First-principles data

crystal & space group & case & experiment & theory & remark & result \\
\hline
BC₂Sc₂ & - & (110)-oriented film, approximately 9 Å thick, with Be on the outermost Sc sites & - & PBE & - & DOS near EF (about ±0.2 eV) 0.433 states/eV per atom \\
CsO₄SnV & P3̄m1 & - & - & r2SCAN+rVV10 & - & enthalpy of formation -2.23 eV per atom \\
BaF₆Ni₂ & Fm3̄m & - & - & PBE & - & atomic volume 14.6 Å3/atom \\
CoCs₂F₆Pd & P4/mmm & double counting: following, kelvin: 600 & - & PBEsol+DMFT at 600 K & - & DMFT magnetic-ion character of the band-edge states (lesser of the two edge values, 0 if there is no gap or a broad band defines it) 27 % \\
SSeZn₂ & P6̄m2 & - & - & PBEsol & - & atomic volume 17.2 Å3/atom \\
zinc-blende InP & F-43m & -2.4% uniaxial strain along [110] & unstrained InP (F-43m): electron mass = 0.077 m_e (conductivity) & PBE+D3 & - & CBM effective mass 0.05 mₑ \\
N₂Pb₃S₂Zr₂ & P3m1 & - & - & r2SCAN+rVV10 & - & enthalpy of formation -1.09 eV per atom \\
GaAl3O6 & R-3 & -1% biaxial strain in the (0001) plane & - & MACE-MPA-0+D3(BJ) (machine-learned potential) & - & strain energy 3.253 meV atom⁻¹; avg. in-plane stress (+ = tension) -5.607 GPa \\
CaF₄Mg & Cmmm & +2.4% [100] uniaxial strain & - & PBEsol & - & calculated band-gap energy 6.69 eV \\
NaNbSe₂ & P6̄m2 & - & - & r2SCAN+rVV10 & - & total magnetic moment per atom 0.00 μB per atom \\
Si₃Ti₂Zr₃ & P6₃/mcm & - & - & r2SCAN & - & ρ_calc 5.38 g cm⁻³; cohesive energy 5.95 eV per atom; electronic DOS g(EF) 0.43 per eV per atom \\
BaLa2NiO5 & I4/mcm & - & - & PBE & - & total magnetic moment per atom 0.00 μB per atom \\
GdKPd₆ & Fm3̄m & - & - & r2SCAN & the magnetic order is undecided & largest atomic magnetic moment 7.02 μB; μ0M 0.00 T; magnitude of the spin polarisation P at the Fermi energy 0.0 %; energy by which FM order is favored over the best competing order -1 meV per magnetic atom \\
Al₄AsP₃ & P4̄m2 & - & - & PBE & - & minimum optical phonon frequency ω_min at the Γ point (imaginary modes negative) 95.76 cm⁻¹ \\
Rb2Li4O3 & C2/m & - & - & r2SCAN+rVV10 & - & atomic volume 15.0 Å3/atom \\
AgOSbTh & P4/nmm & - & - & r2SCAN & - & atomic volume 20.6 Å3/atom \\
Al₂CaSe₄ & Cccm & - & - & r2SCAN+rVV10 & - & total magnetic moment per atom 0.00 μB per atom \\
NPReU & P4/nmm & - & - & r2SCAN & - & largest atomic magnetic moment 1.38 μB; μ0M 0.27 T; magnitude of the spin polarisation P at the Fermi energy 66 %; energy by which FM order is favored over the best competing order 50 meV per magnetic atom \\
AlBPSb & P3m1 & 3 GPa & - & PET-MAD-S 1.6 (machine-learned potential) & - & directionally averaged lattice thermal conductivity κL at 300 K 83.25 W/m·K; κph(300 K) perpendicular to the c axis 96.72 W/m·K; lattice thermal conductivity κL along c at 300 K 56.32 W/m·K; Tr(κL)/3 at 300 K with zero isotopic mass variance 86.51 W/m·K \\
lithium zirconium nitride & P3̄m1 & - & - & r2SCAN & - & Fröhlich αe 1.69; Eb of the large electron polaron 126.7 meV; hole Fröhlich coupling constant α 1.38; Fröhlich polaron binding energy for holes 102.8 meV; mean LO-phonon energy ELO 73 meV; high-frequency relative permittivity used in polaron modelling 6.81 \\
BrClSi & P2₁/m & - & - & r2SCAN+D4 & - & atomic volume 30.2 Å3/atom \\
CaPb₃Te₄ & Pm3̄m & - & - & PBEsol & - & CBM effective mass 0.12 mₑ \\
NaCl-type scandium monoselenide & - & - & - & PBEsol & - & DOS near EF (about ±0.4 eV) 0.575 states/eV per atom \\
CuSbZn & F4̄3m & - & - & HSE06 & - & ρ_calc 7.06 g cm⁻³; signed distance to the hull of all other phases (positive above) 167 meV atom⁻¹ \\
Mo₂TaTi & P4mm & - & - & PBEsol & - & minimum optical phonon frequency ω_min at the Γ point (imaginary modes negative) 123.0 cm⁻¹; basal-plane ρe-ph at 300 K 13.76 μΩ·cm; c-axis resistivity due to electron-phonon scattering at 300 K 18.68 μΩ·cm; electron-phonon coupling constant λ 0.593; electron mean free path at 300 K 4.804 nm \\
LiO₆SbTe & R3 & - & - & r2SCAN & - & ρ_calc 5.92 g cm⁻³; signed distance to the hull of all other phases (positive above) 14 meV atom⁻¹; cohesive energy 4.04 eV per atom \\
Cl₂F₄In₃Ti & P4/mmm & - & - & r2SCAN+U & - & ρ_calc 4.19 g cm⁻³; signed distance to the hull of all other phases (positive above) 67 meV atom⁻¹ \\
ScIn2AlN4 & Cmmm & - & - & PBEsol & doubtful & direction-averaged optical dielectric constant 8.683; long-wavelength refractive index n∞ averaged over polarisation directions 2.947 \\
CoGe₂Ni₂PdSi₂ & Pm & m/n superlattice, m = 2, n = 2 & - & PBEsol & - & enthalpy of formation -0.49 eV per atom \\
C₂HfSi & P4̄m2 & (001) biaxial strain, ε = +0.75% & - & PBEsol & - & elastic stiffness constant C44 25.54 GPa; strain energy 1.159 meV atom⁻¹; avg. in-plane stress (+ = tension) 1.932 GPa; Poisson's ratio from the Hill-averaged bulk and shear moduli 0.384; longitudinal wave speed cL in a polycrystal 5.559 km/s; transverse elastic wave velocity in the polycrystal 2.409 km/s \\
BaCuSb & P6₃/mmc & - & - & PBEsol & - & atomic volume 28.0 Å3/atom \\
As₂CaZn₂ & P3̄m1 & - & - & HSE06@PBE & - & calculated Eg (direct) 1.223 eV \\